Calculated properties

TmNi4P2 in P42/mnm
functional: r2SCAN
phonon energy ħω below which 50% of the resistivity ρ(77 K) arises: 18 meV